DFT results

We ran r2SCAN+rVV10 on C₁₃H₁₅NO₄ [P1̄, No. 2] and found that its V_zz(N) is -6.94 ×10²¹ V/m², its η of the EFG at N is 0.38, its unsigned quadrupole coupling constant (QCC) of N is 3.43 MHz and its highest zero-field quadrupole resonance frequency of the N nuclei is 2.90 MHz. We ran r2SCAN on SrCu₂As₂ [P4/nmm, No. 129] and found that its V_zz(Sr) is 1.39 ×10²¹ V/m², its η of the EFG at Sr is 0.00, its unsigned quadrupole coupling constant (QCC) of Sr is 10.2 MHz and its highest zero-field quadrupole resonance frequency of the Sr nuclei is 1.70 MHz. When C₂₀H₂₂N₂O [P1, No. 1] is calculated with r2SCAN+rVV10, the V_zz(O) is -14.0 ×10²¹ V/m², the η of the EFG at O is 0.58, the unsigned quadrupole coupling constant (QCC) of O is 8.64 MHz and the highest zero-field quadrupole resonance frequency of the O nuclei is 2.45 MHz. We ran r2SCAN on Ca₄GaSn₃ [Pmm2, No. 25] and found that its V_zz(Ga) is 2.52 ×10²¹ V/m², its η of the EFG at Ga is 0.47, its unsigned quadrupole coupling constant (QCC) of Ga is 10.4 MHz and its highest zero-field quadrupole resonance frequency of the Ga nuclei is 5.40 MHz. We ran r2SCAN+rVV10 on Rb₄NaCuO₂Se [P4/mmm, No. 123] and found that its V_zz(Rb) is -11.3 ×10²¹ V/m², its η of the EFG at Rb is 0.48, its unsigned quadrupole coupling constant (QCC) of Rb is 36.5 MHz, its highest zero-field quadrupole resonance frequency of the Rb nuclei is 18.9 MHz, its V_zz(Na) is -4.59 ×10²¹ V/m² and its η of the EFG at Na is 0.00. When Ba₃BiRh₂O₉ [P3̄m1, No. 164] is calculated with r2SCAN, the V_zz(Bi) is -1.36 ×10²¹ V/m², the η of the EFG at Bi is 0.00, the unsigned quadrupole coupling constant (QCC) of Bi is 13.8 MHz, the highest zero-field quadrupole resonance frequency of the Bi nuclei is 2.31 MHz, the V_zz(Rh) is -0.31 ×10²¹ V/m² and the η of the EFG at Rh is 0.00. We ran r2SCAN on Ti6NbNi5 [Cmmm] and found that its V_zz(Nb) is 1.45 ×10²¹ V/m², its η of the EFG at Nb is 0.52, its unsigned quadrupole coupling constant (QCC) of Nb is 11.3 MHz and its highest zero-field quadrupole resonance frequency of the Nb nuclei is 1.83 MHz. When Ca(N₂H₄)₂(BH₄)₂ [C2/m, No. 12] is calculated with r2SCAN+rVV10, the V_zz(Ca) is 1.66 ×10²¹ V/m², the η of the EFG at Ca is 0.83, the unsigned quadrupole coupling constant (QCC) of Ca is 1.64 MHz, the highest zero-field quadrupole resonance frequency of the Ca nuclei is 0.324 MHz, the V_zz(B) is -0.30 ×10²¹ V/m² and the η of the EFG at B is 0.95. When alpha-stannous oxide [P4/nmm, No. 129] is calculated with r2SCAN+rVV10, the V_zz(Sn) is -18.9 ×10²¹ V/m², the η of the EFG at Sn is 0.00, the η of the EFG at O is 0.00, the unsigned quadrupole coupling constant (QCC) of O is 0.089 MHz and the highest zero-field quadrupole resonance frequency of the O nuclei is 0.027 MHz. When Ca₃SiP₄ [Pnma, No. 62] is calculated with r2SCAN, the V_zz(Si) is -2.58 ×10²¹ V/m² and the η of the EFG at Si is 0.55. When Ca₂Mn₂Ge₂N [C2/m, No. 12] is calculated with r2SCAN, the V_zz(Ca) is -0.99 ×10²¹ V/m², the η of the EFG at Ca is 0.74, the unsigned quadrupole coupling constant (QCC) of Ca is 0.977 MHz, the highest zero-field quadrupole resonance frequency of the Ca nuclei is 0.197 MHz, the V_zz(Mn) is -5.99 ×10²¹ V/m² and the η of the EFG at Mn is 0.81. When C2H8N2 [P21/c] is calculated with r2SCAN+rVV10, the V_zz(C) is 1.96 ×10²¹ V/m², the η of the EFG at C is 0.31, the V_zz(N) is -8.73 ×10²¹ V/m², the η of the EFG at N is 0.31, the unsigned quadrupole coupling constant (QCC) of N is 4.32 MHz and the highest zero-field quadrupole resonance frequency of the N nuclei is 3.57 MHz. When Mg7Pd2Zn2 [C2/m] is calculated with r2SCAN, the V_zz(Pd) is -2.09 ×10²¹ V/m², the η of the EFG at Pd is 0.24, the unsigned quadrupole coupling constant (QCC) of Pd is 33.3 MHz, the highest zero-field quadrupole resonance frequency of the Pd nuclei is 9.88 MHz, the V_zz(Zn) is -3.56 ×10²¹ V/m² and the η of the EFG at Zn is 0.96. When Y7Mg2Co2 [Imm2] is calculated with r2SCAN, the V_zz(Co) is 5.86 ×10²¹ V/m², the η of the EFG at Co is 0.94, the unsigned quadrupole coupling constant (QCC) of Co is 59.6 MHz and the highest zero-field quadrupole resonance frequency of the Co nuclei is 11.6 MHz. When Y₃RhPt₈ [R3m, No. 160] is calculated with r2SCAN, the V_zz(Rh) is 4.91 ×10²¹ V/m² and the η of the EFG at Rh is 0.00. When KMo₂O₂Cl₆ [C2/m, No. 12] is calculated with r2SCAN+U+rVV10, the V_zz(K) is 0.59 ×10²¹ V/m², the η of the EFG at K is 0.62, the unsigned quadrupole coupling constant (QCC) of K is 0.864 MHz, the highest zero-field quadrupole resonance frequency of the K nuclei is 0.458 MHz, the V_zz(Mo) is -16.3 ×10²¹ V/m² and the η of the EFG at Mo is 0.24.